Computed values

We ran r2SCAN with spin–orbit coupling on C14H32B2MnO18 (P-1) and found that its anisotropy energy E_ani is 0.0062 meV per magnetic atom and its net spin magnetization is 0.10 T.